- PbCl2-type EuCl2: r²SCAN+rVV10 Bader partial charge averaged over Eu sites 1.60 e, Bader partial charge averaged over Cl sites -0.80 e
- Mg4TeSe2S in P-4m2: r²SCAN and r²SCAN+rVV10 low-frequency dielectric constant 6.8
- (11-20) RhCo surface in #164, d_slab = 7.8 Å: HISS (remark: doubtful: it includes the strain energy of another functional's geometry) specific surface energy 2.12 J/m²
- CaRu4B4 in #137: r2SCAN hyperbolic bandwidth 0.00 eV, average imaginary part of the interband relative permittivity (800–2500 nm) 33
- SrPtSbAs in #6: PBEsol mean atomic volume 24.0 Å3/atom
- HgS2O7 in #14: r2SCAN hull distance 0.0 meV/atom, cohesive energy Ec 3.78 eV per atom, mass per unit volume 4.44 g/cm^3, formation energy with SOC -1.148 eV per atom
- Ba5Si3 in P4/ncc: r2SCAN μ_0M_s 0.007 T, spin polarisation at the Fermi level 52 %
- (110) MgGa5 surface in #12, d_slab = 3.7 Å: HSE06 calculated energy band gap 0.00 eV
- Fddd Sc2S3(001) on Fd-3m La2Zr2O7(110): r²SCAN+rVV10 separation work 0.856 J/m², shortest nearest-neighbour distance across the interface 2.01 angstrom, interface dipole barrier 1.31 eV
- C10H16MnO9S in #4: r²SCAN+rVV10 shifted to the HSE06 gap n(0) 1.68, electronic contribution to the dielectric constant 2.81, refractive index at a wavelength of 589 nm 1.70, birefringence in the long-wavelength limit 0.143, refractive-index anisotropy at 589 nm 0.162, Abbe no. 37
- WMo2ReS8, sheet, -1% uniaxial strain along a shortest lattice vector: r2SCAN lateral strain ε_lat (in-plane) 0.369 %
- Tl3Ce3US8 in #166: r²SCAN+rVV10 electron density-of-states effective mass 6.5 m_e, Nc at 300 K 4.2e+20 cm⁻³, splitting between the lowest CB and the next like-spin CB 0.19 eV, separation between Ec↑ and Ec↓ 0.76 eV, DOS effective mass m*_DOS (holes) 15 m_e, VB effective density of states at 300 K 1.5e+21 cm⁻³
- Pt2Cu5Ge in #55: r2SCAN mean Pt Bader volume 17.9 Å^3, mean Cu Bader volume 10.9 Å^3, mean Ge Bader volume 12.7 Å^3
- SrCdO2 in #62: LDA reciprocal of the direction-averaged inverse hole effective mass 1.420 m_e
- Zr3Ni4Si2 in #189: r2SCAN density of states at the Fermi energy 0.89 per eV per atom
- InSn2Bi in #123: r²SCAN+rVV10 electric field gradient (EFG) Vzz at bismuth nuclei 10.6 ×10²¹ V/m², ηQ(Bi) 0.00, absolute value of the nuclear quadrupole coupling constant of bismuth 109 MHz, frequency of the uppermost Bi NQR line 18.1 MHz
- Ba2Pd6BiTe in #12: r²SCAN+rVV10 ε2^inter(0.5 eV) 23, ε2^inter(0.75 eV) 16, ε2^inter(1 eV) 17, ε2^inter(1.25 eV) 19, ε2^inter(1.5 eV) 21, ε2^inter(2 eV) 15
- YRh2 in Fd-3m: r2SCAN ε′(633 nm) -13, imaginary part of the dielectric constant at a wavelength of 633 nm 25
- Ra2TeS in #166: r²SCAN+rVV10 mean atomic volume 40.9 Å3/atom
- Li2CN2 in I4/mmm: r2SCAN 2p-projected electron count per C site in the occupied bands 1.9, centroid of the occupied C 2p PDOS (E_VBM = 0) -4.63 eV, 2p-projected electron count per N site in the occupied bands 4.2, centroid of the occupied N 2p PDOS (E_VBM = 0) -3.02 eV
- (100) PrCoSb2 surface in #129, top layer PrCoSb2, then PrCoSb2: r2SCAN outward relaxation of surface Co atoms relative to the slab center -0.22 angstrom, outward relaxation of surface Pr atoms relative to the slab center -0.13 angstrom
- ZnAlPS in #160, under biaxial strain of +2% in the (10-10) plane, other dimensions fixed: HSE06 calculated energy band gap 2.89 eV
- Ba3Au2 in #167: r2SCAN compression modulus 21 GPa
- C5H4BrNO in #33: HSE06 calculated minimum direct band gap 4.46 eV, calculated Eg^SOC 4.45 eV